First-principles data

In₃AlSb₄ (#121) was studied in r2SCAN+rVV10, where its constant-volume heat capacity (Cv, 50 K) equals 84.0 J/(mol K), its constant-volume heat capacity (Cv, 100 K) equals 142.4 J/(mol K), its constant-volume heat capacity (Cv, 200 K) equals 180.0 J/(mol K), its constant-volume heat capacity (Cv, 298 K) equals 190.4 J/(mol K), its constant-volume heat capacity (Cv, 600 K) equals 196.8 J/(mol K) and its constant-volume heat capacity (Cv, 1000 K) equals 198.4 J/(mol K).
Within r2SCAN+U, Ruddlesden-Popper K₃Ni₂F₇ is found to have a constant-volume heat capacity (Cv, 50 K) of 58 J/(mol K), a constant-volume heat capacity (Cv, 100 K) of 151 J/(mol K), a constant-volume heat capacity (Cv, 200 K) of 236 J/(mol K), a constant-volume heat capacity (Cv, 298 K) of 266 J/(mol K), a constant-volume heat capacity (Cv, 600 K) of 290 J/(mol K) and a constant-volume heat capacity (Cv, 1000 K) of 296 J/(mol K).
Experimentally, In2O3 (Ia-3) has a heat capacity of 92 J/(mol K) (298.15 K). corundum-type indium oxide (In2O3) was studied in DFT-r2SCAN, where its constant-volume heat capacity (Cv, 50 K) equals 15.5 J/(mol K), its constant-volume heat capacity (Cv, 100 K) equals 42.0 J/(mol K), its constant-volume heat capacity (Cv, 200 K) equals 80.5 J/(mol K), its constant-volume heat capacity (Cv, 298 K) equals 99.5 J/(mol K), its constant-volume heat capacity (Cv, 600 K) equals 117.0 J/(mol K) and its constant-volume heat capacity (Cv, 1000 K) equals 122.0 J/(mol K).
Within DFT-r2SCAN, Ca2RhNbO6 (P21/c) is found to have a constant-volume heat capacity (Cv, 50 K) of 21 J/(mol K), a constant-volume heat capacity (Cv, 100 K) of 75 J/(mol K), a constant-volume heat capacity (Cv, 200 K) of 155 J/(mol K), a constant-volume heat capacity (Cv, 298 K) of 194 J/(mol K), a constant-volume heat capacity (Cv, 600 K) of 232 J/(mol K) and a constant-volume heat capacity (Cv, 1000 K) of 243 J/(mol K).
Within DFT-r2SCAN, Cu₃NbSeS₃ (#160) is found to have a constant-volume heat capacity (Cv, 50 K) of 52.8 J/(mol K), a constant-volume heat capacity (Cv, 100 K) of 112.8 J/(mol K), a constant-volume heat capacity (Cv, 200 K) of 164.8 J/(mol K), a constant-volume heat capacity (Cv, 298 K) of 181.6 J/(mol K), a constant-volume heat capacity (Cv, 600 K) of 194.4 J/(mol K) and a constant-volume heat capacity (Cv, 1000 K) of 197.6 J/(mol K).
CuAlTeSe (Cc) was studied in DFT-r2SCAN, where its constant-volume heat capacity (Cv, 50 K) equals 34.0 J/(mol K), its constant-volume heat capacity (Cv, 100 K) equals 63.2 J/(mol K), its constant-volume heat capacity (Cv, 200 K) equals 86.0 J/(mol K), its constant-volume heat capacity (Cv, 298 K) equals 92.8 J/(mol K), its constant-volume heat capacity (Cv, 600 K) equals 98.0 J/(mol K) and its constant-volume heat capacity (Cv, 1000 K) equals 99.2 J/(mol K).
Within r2SCAN+U+rVV10, Mn2PdO6 (C2/m) is found to have a constant-volume heat capacity (Cv, 50 K) of 13.5 J/(mol K), a constant-volume heat capacity (Cv, 100 K) of 40.5 J/(mol K), a constant-volume heat capacity (Cv, 200 K) of 108.0 J/(mol K), a constant-volume heat capacity (Cv, 298 K) of 154.8 J/(mol K), a constant-volume heat capacity (Cv, 600 K) of 202.5 J/(mol K) and a constant-volume heat capacity (Cv, 1000 K) of 216.0 J/(mol K).
Y4Zr3O12 (P1) was studied in DFT-r2SCAN, where its constant-volume heat capacity (Cv, 50 K) equals 46 J/(mol K), its constant-volume heat capacity (Cv, 100 K) equals 144 J/(mol K), its constant-volume heat capacity (Cv, 200 K) equals 294 J/(mol K), its constant-volume heat capacity (Cv, 298 K) equals 370 J/(mol K), its constant-volume heat capacity (Cv, 600 K) equals 443 J/(mol K) and its constant-volume heat capacity (Cv, 1000 K) equals 462 J/(mol K).
Cr₃B₇O₁₃I boracite was studied in r2SCAN+U, where its constant-volume heat capacity (Cv, 50 K) equals 31 J/(mol K), its constant-volume heat capacity (Cv, 100 K) equals 101 J/(mol K), its constant-volume heat capacity (Cv, 200 K) equals 228 J/(mol K), its constant-volume heat capacity (Cv, 298 K) equals 326 J/(mol K), its constant-volume heat capacity (Cv, 600 K) equals 487 J/(mol K) and its constant-volume heat capacity (Cv, 1000 K) equals 552 J/(mol K).
Within r2SCAN+rVV10, InAlSe₃ (#36) is found to have a constant-volume heat capacity (Cv, 50 K) of 43.5 J/(mol K), a constant-volume heat capacity (Cv, 100 K) of 80.0 J/(mol K), a constant-volume heat capacity (Cv, 200 K) of 107.5 J/(mol K), a constant-volume heat capacity (Cv, 298 K) of 116.0 J/(mol K), a constant-volume heat capacity (Cv, 600 K) of 122.5 J/(mol K) and a constant-volume heat capacity (Cv, 1000 K) of 124.0 J/(mol K).
CuInAl₄S₈ (#160) was studied in DFT-r2SCAN, where its constant-volume heat capacity (Cv, 50 K) equals 50 J/(mol K), its constant-volume heat capacity (Cv, 100 K) equals 146 J/(mol K), its constant-volume heat capacity (Cv, 200 K) equals 262 J/(mol K), its constant-volume heat capacity (Cv, 298 K) equals 304 J/(mol K), its constant-volume heat capacity (Cv, 600 K) equals 337 J/(mol K) and its constant-volume heat capacity (Cv, 1000 K) equals 344 J/(mol K).
Sr₂ZnPN (#11) was studied in DFT-r2SCAN, where its constant-volume heat capacity (Cv, 50 K) equals 32.5 J/(mol K), its constant-volume heat capacity (Cv, 100 K) equals 71.0 J/(mol K), its constant-volume heat capacity (Cv, 200 K) equals 102.0 J/(mol K), its constant-volume heat capacity (Cv, 298 K) equals 112.5 J/(mol K), its constant-volume heat capacity (Cv, 600 K) equals 121.5 J/(mol K) and its constant-volume heat capacity (Cv, 1000 K) equals 123.5 J/(mol K).
HfGeTe₄ (#36) was studied in r2SCAN+rVV10, where its constant-volume heat capacity (Cv, 50 K) equals 69.6 J/(mol K), its constant-volume heat capacity (Cv, 100 K) equals 116.4 J/(mol K), its constant-volume heat capacity (Cv, 200 K) equals 139.8 J/(mol K), its constant-volume heat capacity (Cv, 298 K) equals 145.2 J/(mol K), its constant-volume heat capacity (Cv, 600 K) equals 148.2 J/(mol K) and its constant-volume heat capacity (Cv, 1000 K) equals 149.4 J/(mol K).
Within DFT-r2SCAN, M'-fergusonite europium orthotantalate (EuTaO4) is found to have a constant-volume heat capacity (Cv, 50 K) of 19.8 J/(mol K), a constant-volume heat capacity (Cv, 100 K) of 51.0 J/(mol K), a constant-volume heat capacity (Cv, 200 K) of 93.0 J/(mol K), a constant-volume heat capacity (Cv, 298 K) of 115.2 J/(mol K), a constant-volume heat capacity (Cv, 600 K) of 138.6 J/(mol K) and a constant-volume heat capacity (Cv, 1000 K) of 145.8 J/(mol K).
Within DFT-r2SCAN, NiScON (#123) is found to have a constant-volume heat capacity (Cv, 50 K) of 7.2 J/(mol K), a constant-volume heat capacity (Cv, 100 K) of 29.6 J/(mol K), a constant-volume heat capacity (Cv, 200 K) of 62.8 J/(mol K), a constant-volume heat capacity (Cv, 298 K) of 78.8 J/(mol K), a constant-volume heat capacity (Cv, 600 K) of 93.6 J/(mol K) and a constant-volume heat capacity (Cv, 1000 K) of 97.6 J/(mol K).
Experiment gives ZnO (P63mc) a heat capacity of 40.2 J/(mol K) (hexagonal, single crystal). zincite (zinc oxide) (ZnO) was studied in DFT-r2SCAN, where its constant-volume heat capacity (Cv, 50 K) equals 8.0 J/(mol K), its constant-volume heat capacity (Cv, 100 K) equals 18.0 J/(mol K), its constant-volume heat capacity (Cv, 200 K) equals 32.4 J/(mol K), its constant-volume heat capacity (Cv, 298 K) equals 39.8 J/(mol K), its constant-volume heat capacity (Cv, 600 K) equals 47.0 J/(mol K) and its constant-volume heat capacity (Cv, 1000 K) equals 48.8 J/(mol K).
BaP4Te2 (Pnma) was studied in r2SCAN+rVV10, where its constant-volume heat capacity (Cv, 50 K) equals 60.9 J/(mol K), its constant-volume heat capacity (Cv, 100 K) equals 100.1 J/(mol K), its constant-volume heat capacity (Cv, 200 K) equals 139.3 J/(mol K), its constant-volume heat capacity (Cv, 298 K) equals 156.1 J/(mol K), its constant-volume heat capacity (Cv, 600 K) equals 169.4 J/(mol K) and its constant-volume heat capacity (Cv, 1000 K) equals 172.9 J/(mol K).
Hf₂TiO₆ (#136) was studied in DFT-r2SCAN, where its constant-volume heat capacity (Cv, 50 K) equals 26.1 J/(mol K), its constant-volume heat capacity (Cv, 100 K) equals 68.4 J/(mol K), its constant-volume heat capacity (Cv, 200 K) equals 135.9 J/(mol K), its constant-volume heat capacity (Cv, 298 K) equals 171.9 J/(mol K), its constant-volume heat capacity (Cv, 600 K) equals 207.9 J/(mol K) and its constant-volume heat capacity (Cv, 1000 K) equals 217.8 J/(mol K).
Within r2SCAN+rVV10, C₂H₇GdO₈S (#2) is found to have a constant-volume heat capacity (Cv, 50 K) of 40 J/(mol K), a constant-volume heat capacity (Cv, 100 K) of 106 J/(mol K), a constant-volume heat capacity (Cv, 200 K) of 186 J/(mol K), a constant-volume heat capacity (Cv, 298 K) of 238 J/(mol K), a constant-volume heat capacity (Cv, 600 K) of 332 J/(mol K) and a constant-volume heat capacity (Cv, 1000 K) of 390 J/(mol K).
Rb₂NaRhCl₆ (#164) was studied in r2SCAN+rVV10, where its constant-volume heat capacity (Cv, 50 K) equals 91 J/(mol K), its constant-volume heat capacity (Cv, 100 K) equals 163 J/(mol K), its constant-volume heat capacity (Cv, 200 K) equals 219 J/(mol K), its constant-volume heat capacity (Cv, 298 K) equals 234 J/(mol K), its constant-volume heat capacity (Cv, 600 K) equals 245 J/(mol K) and its constant-volume heat capacity (Cv, 1000 K) equals 248 J/(mol K).
Within DFT-r2SCAN, Li₄SrBi₂ (#166) is found to have a constant-volume heat capacity (Cv, 50 K) of 58.8 J/(mol K), a constant-volume heat capacity (Cv, 100 K) of 101.5 J/(mol K), a constant-volume heat capacity (Cv, 200 K) of 144.2 J/(mol K), a constant-volume heat capacity (Cv, 298 K) of 158.9 J/(mol K), a constant-volume heat capacity (Cv, 600 K) of 170.8 J/(mol K) and a constant-volume heat capacity (Cv, 1000 K) of 172.9 J/(mol K).
Within DFT-r2SCAN, CaMg₂ZnF₈ (#65) is found to have a constant-volume heat capacity (Cv, 50 K) of 38 J/(mol K), a constant-volume heat capacity (Cv, 100 K) of 113 J/(mol K), a constant-volume heat capacity (Cv, 200 K) of 211 J/(mol K), a constant-volume heat capacity (Cv, 298 K) of 252 J/(mol K), a constant-volume heat capacity (Cv, 600 K) of 286 J/(mol K) and a constant-volume heat capacity (Cv, 1000 K) of 294 J/(mol K).
morinite (NaCa₂Al₂(PO₄)₂(OH)F₄·2H₂O) was studied in DFT-r2SCAN, where its constant-volume heat capacity (Cv, 50 K) equals 43 J/(mol K), its constant-volume heat capacity (Cv, 100 K) equals 148 J/(mol K), its constant-volume heat capacity (Cv, 200 K) equals 310 J/(mol K), its constant-volume heat capacity (Cv, 298 K) equals 408 J/(mol K), its constant-volume heat capacity (Cv, 600 K) equals 543 J/(mol K) and its constant-volume heat capacity (Cv, 1000 K) equals 602 J/(mol K).
Within r2SCAN+rVV10, vanadyl arsenate (VO(AsO4)) (#14) is found to have a constant-volume heat capacity (Cv, 50 K) of 16.8 J/(mol K), a constant-volume heat capacity (Cv, 100 K) of 47.6 J/(mol K), a constant-volume heat capacity (Cv, 200 K) of 93.8 J/(mol K), a constant-volume heat capacity (Cv, 298 K) of 121.1 J/(mol K), a constant-volume heat capacity (Cv, 600 K) of 155.4 J/(mol K) and a constant-volume heat capacity (Cv, 1000 K) of 166.6 J/(mol K).
ZnAs2 (P21/c) was studied in DFT-r2SCAN, where its constant-volume heat capacity (Cv, 50 K) equals 21.6 J/(mol K), its constant-volume heat capacity (Cv, 100 K) equals 46.2 J/(mol K), its constant-volume heat capacity (Cv, 200 K) equals 64.8 J/(mol K), its constant-volume heat capacity (Cv, 298 K) equals 70.2 J/(mol K), its constant-volume heat capacity (Cv, 600 K) equals 73.5 J/(mol K) and its constant-volume heat capacity (Cv, 1000 K) equals 74.4 J/(mol K).
DyCoIn₅ (#123) was studied in DFT-r2SCAN, where its constant-volume heat capacity (Cv, 50 K) equals 79.1 J/(mol K), its constant-volume heat capacity (Cv, 100 K) equals 136.5 J/(mol K), its constant-volume heat capacity (Cv, 200 K) equals 163.8 J/(mol K), its constant-volume heat capacity (Cv, 298 K) equals 169.4 J/(mol K), its constant-volume heat capacity (Cv, 600 K) equals 173.6 J/(mol K) and its constant-volume heat capacity (Cv, 1000 K) equals 174.3 J/(mol K).
Within DFT-r2SCAN, copper(II) hexafluorozirconate (CuZrF6) (#2) is found to have a constant-volume heat capacity (Cv, 50 K) of 41.6 J/(mol K), a constant-volume heat capacity (Cv, 100 K) of 92.8 J/(mol K), a constant-volume heat capacity (Cv, 200 K) of 146.4 J/(mol K), a constant-volume heat capacity (Cv, 298 K) of 169.6 J/(mol K), a constant-volume heat capacity (Cv, 600 K) of 190.4 J/(mol K) and a constant-volume heat capacity (Cv, 1000 K) of 196.0 J/(mol K).
Rb2Mn3S4 (Ibam) was studied in r2SCAN+rVV10, where its constant-volume heat capacity (Cv, 50 K) equals 73.8 J/(mol K), its constant-volume heat capacity (Cv, 100 K) equals 136.8 J/(mol K), its constant-volume heat capacity (Cv, 200 K) equals 191.7 J/(mol K), its constant-volume heat capacity (Cv, 298 K) equals 207.9 J/(mol K), its constant-volume heat capacity (Cv, 600 K) equals 220.5 J/(mol K) and its constant-volume heat capacity (Cv, 1000 K) equals 223.2 J/(mol K).
Within r2SCAN+U, ZnFeAlO₄ (#74) is found to have a constant-volume heat capacity (Cv, 50 K) of 10.5 J/(mol K), a constant-volume heat capacity (Cv, 100 K) of 39.2 J/(mol K), a constant-volume heat capacity (Cv, 200 K) of 94.5 J/(mol K), a constant-volume heat capacity (Cv, 298 K) of 126.7 J/(mol K), a constant-volume heat capacity (Cv, 600 K) of 160.3 J/(mol K) and a constant-volume heat capacity (Cv, 1000 K) of 169.4 J/(mol K).
As measured, CdS (P63mc) has a heat capacity of 47.6 J/(mol K) (300 K). Within r2SCAN+rVV10, CdS (P42/mnm) is found to have a constant-volume heat capacity (Cv, 50 K) of 18.0 J/(mol K), a constant-volume heat capacity (Cv, 100 K) of 30.6 J/(mol K), a constant-volume heat capacity (Cv, 200 K) of 42.6 J/(mol K), a constant-volume heat capacity (Cv, 298 K) of 46.2 J/(mol K), a constant-volume heat capacity (Cv, 600 K) of 49.0 J/(mol K) and a constant-volume heat capacity (Cv, 1000 K) of 49.6 J/(mol K).
Ba₆Sc₂W₃O₁₈ (#166) was studied in DFT-r2SCAN, where its constant-volume heat capacity (Cv, 50 K) equals 125 J/(mol K), its constant-volume heat capacity (Cv, 100 K) equals 287 J/(mol K), its constant-volume heat capacity (Cv, 200 K) equals 484 J/(mol K), its constant-volume heat capacity (Cv, 298 K) equals 580 J/(mol K), its constant-volume heat capacity (Cv, 600 K) equals 679 J/(mol K) and its constant-volume heat capacity (Cv, 1000 K) equals 708 J/(mol K).
Ca₂ZrSnO₆ (#146) was studied in DFT-r2SCAN, where its constant-volume heat capacity (Cv, 50 K) equals 24 J/(mol K), its constant-volume heat capacity (Cv, 100 K) equals 80 J/(mol K), its constant-volume heat capacity (Cv, 200 K) equals 160 J/(mol K), its constant-volume heat capacity (Cv, 298 K) equals 197 J/(mol K), its constant-volume heat capacity (Cv, 600 K) equals 234 J/(mol K) and its constant-volume heat capacity (Cv, 1000 K) equals 243 J/(mol K).